First-principles data

Calculations on a P_S center in rhombohedral S12CO2 (space group R-3m) with r2SCAN+rVV10, against HSE06's band edges yield a donor transition level below the conduction band minimum of 2.55 eV, an acceptor CTL w.r.t. VBM of 2.20 eV, a deepest defect level measured from the nearest band edge of 1.19 eV, an acceptor-related photoluminescence band maximum ħω_max of 1.98 eV and a defect capture barrier Eb (classical) of 4.56 eV. With r2SCAN+U+rVV10, we obtain for triclinic Mn(H2PO4)2·4H2O (space group P-1) a 3d orbital population per Mn atom (occupied states) of 5.2, an occupied Mn 3d band centre relative to the VBM of -1.66 eV, a 1s orbital population per H atom (occupied states) of 0.4, an occupied H 1s band centre relative to the VBM of -8.27 eV, a 3p orbital population per P atom (occupied states) of 1.1 and an occupied P 3p band centre relative to the VBM of -6.81 eV. With r²SCAN, we obtain for orthorhombic Al5ZnCu6 (space group Immm) a formation energy per atom of -0.18 eV per atom. With r²SCAN, we obtain for hexagonal CdBaOS (space group P63mc) a frequency of the lowest Γ-point optical mode (negative values denote imaginary frequencies) of 46.96 cm-1, a lattice thermal conductivity at 300 K, averaged over x, y and z of 4.158 W/(m·K), a 300 K lattice thermal conductivity (LTC) transverse to the c axis of 4.544 W/(m·K), a lattice thermal conductivity κL along c at 300 K of 3.387 W/(m·K) and a mean κ_lat of the monoisotopic crystal at T = 300 K of 4.204 W/(m·K). Calculations on triclinic C19H15O2P (space group P-1) with r2SCAN + SOC yield a hole-band spin splitting of 0.00 meV, an α (VB spin splitting) of 0.00 eV Å, a conduction-band spin splitting of 0.00 meV and a conduction-band spin-splitting coefficient α of 0.00 eV Å. Calculations on hexagonal Be7B2C3 (space group P63mc) with r2SCANh yield a theoretical band gap Eg of 0.76 eV. Calculations on cubic Mn4P6N12S (space group I-43m) with r²SCAN yield a vib. free energy (50 K) of 100 meV/atom, a vib. free energy (100 K) of 100 meV/atom, a vib. free energy (200 K) of 94 meV/atom, a vib. free energy (298 K) of 83 meV/atom, a vib. free energy (600 K) of 19 meV/atom and a vib. free energy (1000 K) of -116 meV/atom. With rVV10, we obtain for Hf2ZrSeTe5 (space group P3m1) (at 8 GPa) (remark: without LO-TO splitting) a highest phonon wavenumber at q = 0 (without LO–TO splitting) of 245 cm-1. With r2SCAN+rVV10, we obtain for monoclinic PtGeS4 (space group C2/m) (at 300 K) a force from third-order IFCs as % of that from second-order IFCs at classical thermal displacements of 13, a % of heat-carrying phonon scattering from 4ph processes of 3 and a Wigner coherence term as a percentage of total κL of 0.00. Calculations on the (0 0 1) surface plane of orthorhombic CoYGe (space group Pnma) (outermost layer Y, subsurface Ge) with r²SCAN yield a work function φ of 2.68 eV. With HSE, we obtain for the (11-20) surface plane of rhombohedral Zn3BeS2Se2 (space group R3m) (5.7 Å film) a theoretical direct band gap of 3.342 eV. With r²SCAN, we obtain for a self-trapped electron in zircon-type ScVO4 (space group I41/amd) an energy gain of the trapped state over the delocalized state of 0.17 eV, an energy level below the conduction band minimum of 1.03 eV and a distortion energy E_dist of 0.86 eV. With r²SCAN, we obtain for the (0001) surface plane of rhombohedral PtRh3Y2 (space group R-3m) (outermost layer Y, subsurface 3 Rh) a work function φ of 2.26 eV. Calculations on Th4Si3S (space group I4/mmm) with r2SCAN+rVV10 yield an elongation ratio of the Wulff shape of 1.04, a Wulff shape flatness of 1, a Wulff-averaged surface energy of 1.13 J/m^2, a 5 nm particle formation energy of -0.822 eV per atom, a Wulff crystal sphericity of 0.82 and a contribution of {001} to the surface area of the equilibrium crystal shape (ECS) of 28.6 %. With r2SCAN + SOC, we obtain for monoclinic C10H15NO3 (space group P21) a hole-band spin splitting of 0.00 meV and a conduction-band spin splitting of 0.00 meV. Calculations on orthorhombic antimony selenide with r2SCAN+rVV10 yield a hole effective mass along the b axis of 0.93 m0, a hole effective mass along the a axis of 1.3 m0 and a hole effective mass along the c axis of 1.7 m0. Calculations on monoclinic CuAgAs2O6 (space group C2/c) with r²SCAN yield a vib. free energy (50 K) of 62 meV/atom, a vib. free energy (100 K) of 58 meV/atom, a vib. free energy (200 K) of 43 meV/atom, a vib. free energy (298 K) of 20 meV/atom, a vib. free energy (600 K) of -87 meV/atom and a vib. free energy (1000 K) of -284 meV/atom. Calculations on La3AgZn8 (space group R3m) with r²SCAN yield a real part of the dielectric function at 633 nm of -12 and an imaginary permittivity ε″ at 633 nm of 23. Calculations on trigonal ordered Ba0.5Sr0.5GaSi (space group P-3m1) with r²SCAN yield a main component Vzz of the EFG tensor at Ba of -2.54 ×10²¹ V/m², a ηQ(Ba) of 0.00, a modulus of the barium nuclear quadrupole coupling e²Qq/h of 14.5 MHz, a highest zero-field quadrupole resonance frequency of the Ba nuclei of 7.25 MHz, a main component Vzz of the EFG tensor at Sr of 1.00 ×10²¹ V/m² and a ηQ(Sr) of 0.00. Calculations on orthorhombic Au4MgSr2Ge3 (space group C222) with r2SCAN+D3(BJ) yield a density of states within about 0.4 eV of the Fermi energy of 0.379 states/eV per atom. With r²SCAN, we obtain for Sr3Sn4 (space group Immm) a shortest Sn–Sn distance of 2.90 Å and a Sr–Sn nearest-neighbor distance of 3.42 Å. Calculations on tetragonal Ru3MnTi4 (space group P4/mmm) with r²SCAN (remark: the magnetic order is undecided) yield a maximum local magnetic moment of 2.58 μ_B, a μ0M of 0.11 T, an abs(P(EF)) of 24 % and a lowest energy among non-FM spin configurations, referenced to FM of 5 meV per magnetic atom. Calculations on monoclinic PrICl2 (space group P21/m) with r2SCAN+rVV10 shifted to the HSE06 gap (remark: 4f levels left out) yield a direct optical absorption onset E_onset at 1 μm⁻¹ of 4.20 eV, a theoretical absorption onset relative to the band gap of 0.27 eV, a direct optical absorption onset E_onset at 10 μm⁻¹ of 4.67 eV, a direct optical absorption coefficient α at λ = 589 nm of 0.00 per μm and an ideal solar conversion efficiency of a 0.5 micron thick PV cell without phonon-assisted absorption of 0.0 %. With r²SCAN, we obtain for tetragonal SnIrRhLaP (space group P4/nmm) an average imaginary part of the interband relative permittivity (800–2500 nm) of 23.